First-principles data

We ran r2SCAN on Mn<sub>5</sub>AuS<sub>8</sub> (F-43m) and found that its imaginary dielectric function ε<sub>2</sub> (interband only) at 0.5 eV is 35, its imaginary dielectric function ε<sub>2</sub> (interband only) at 0.75 eV is 12, its imaginary dielectric function ε<sub>2</sub> (interband only) at 1 eV is 5.6, its imaginary dielectric function ε<sub>2</sub> (interband only) at 1.25 eV is 9.1, its imaginary dielectric function ε<sub>2</sub> (interband only) at 1.5 eV is 11 and its imaginary dielectric function ε<sub>2</sub> (interband only) at 2 eV is 8.2.